Laboratory data

compound, source, unit cell volume [Å³]
"Bi2Sr2Ca2Cu3O10 (2223, I4/mmm, 38 atoms per cell, ceramic, Pb partly substituted for Bi, made with Ca2PbO4 addition, X-ray diffraction)", measured, 541.7